Calculated properties

* PtNi (R-3m): r²SCAN+rVV10 total spin moment 1.11 μB/formula unit
* kesterite-type Cu2ZnSiSe4: DFT-r2SCAN total spin moment 0.00 μB/formula unit
* Ni5CoS8 (F-43m): DFT-r2SCAN total spin moment 0.61 μB/formula unit
* RbFeTe2 (C2/c): DFT-PBEsol total spin moment 0.00 μB/formula unit
* Co2NiB (Pnma): DFT-r2SCAN total spin moment 3.3 μB/formula unit
* MnCoP2O7 (C2): DFT-r2SCAN total spin moment 0.00 μB/formula unit
* Co8SiGe3 (Pm-3m): DFT-r2SCAN (remark: doubtful; another spin order may be lower) total spin moment 5.73 μB/formula unit
* Eu2OBr2 (Ibam): DFT-PBE total spin moment 14.0 μB/formula unit
* alpha-ZnMoO4: DFT-HSE06 total spin moment 0.00 μB/formula unit
* LiZnAlF6 (P2): DFT-r2SCAN total spin moment 0.00 μB/formula unit
* ScHfN2 (R-3m): DFT-PBEsol total spin moment 0.00 μB/formula unit
* Zn2Mn2Nb2O9 (P-3c1): DFT-r2SCAN total spin moment 0.00 μB/formula unit
* Y2AlGe3 (Pnma): DFT-PBEsol total spin moment 0.00 μB/formula unit
* Ga2TiS5 (P-1): r²SCAN+rVV10 total spin moment 0.00 μB/formula unit
* NiCu3O6 (Cmmm): DFT-HSE06 total spin moment 5.0 μB/formula unit
* LiMnVO5 (R32): r²SCAN+U total spin moment 0.00 μB/formula unit
* Fr2Cs2Se (R-3m): DFT-r2SCAN total spin moment 0.00 μB/formula unit
* Fe2PtNi (P4/mmm): DFT-PBEsol total spin moment 6.39 μB/formula unit
* CaCdS2 (R-3m): r²SCAN+rVV10 total spin moment 0.00 μB/formula unit
* Cd3FeCu2O6 (C2/m): LDA+SOC (remark: another spin order may be lower) total spin moment 3.40 μB/formula unit
* Co3Ru4Cu5 (P3m1): DFT-PBEsol (remark: another spin order may be lower) total spin moment 4.86 μB/formula unit
* Ca2CrAs2 (Ibam): DFT-r2SCAN total spin moment 0.00 μB/formula unit
* La2ZrS5 (Pnma): r²SCAN+rVV10 total spin moment 0.00 μB/formula unit
* CaZnPbAs2 (R-3m): rev-vdW-DF2 total spin moment 0.00 μB/formula unit